Computed values

PET-MAD-S 1.6 (machine-learned potential) gives Hf2ZrNbN4 [P-6m2, No. 187] a unit cell volume of 91.27 Å³ and a number of formula units Z of 1.

PET-OMat-S (machine-learned potential) predicts that AuAl3In2Se8 [P-4] has a unit cell volume of 381.3 Å³ and a number of formula units Z of 1.

SCAN predicts that SrMg3SiN4 [I4_1/a, No. 88] has a unit cell volume of 1781 Å³, a number of formula units Z of 16 and a volume per atom of 12.37 Å³.

PBE gives TiBiSc2O6 [R32, No. 155] a unit cell volume (hexagonal axes) of 386.8 Å³ and a number of atoms in the cell of 30.

LDA gives AlIn2B3N6 [P31m, No. 157] a unit cell volume (Z = 1) of 112.1 Å³ and a volume per atom of 9.344 Å³.

rev-vdW-DF2 predicts that Mn2BiCl [P4mm, No. 99] has a unit cell volume of 92.43 Å³ and a number of atoms in the cell of 4.

r²SCAN gives BN [F-43m] a unit cell volume of 47.02 Å³, a number of formula units Z of 4 and a volume per atom of 5.877 Å³.

r²SCAN gives K2NaInBr4 [P2/m, No. 10] a unit cell volume (8 atoms) of 272.3 Å³ and a volume per atom of 34.04 Å³.

r²SCAN predicts that Hg4Cu4As3P [I4mm, No. 107] has a unit cell volume of 439.0 Å³ and a number of formula units Z of 2.

HSE06 gives Ba3SrCd2Sb4 [Cm] a unit cell volume of 742.7 Å³ and a number of formula units Z of 2.

GFN1-xTB (tight binding) gives Ga4PN3 [P-43m] a unit cell volume of 121.8 Å³ and a number of formula units Z of 1.

r²SCAN gives ScRhSb2 [P-3m1, No. 164] a unit cell volume (4 atoms) of 88.84 Å³.